Computed values

When the indium triphosphide/gallium phosphide (110) interface is calculated with DFT (r2SCAN), the energy per unit interface area is 0.71 J/m².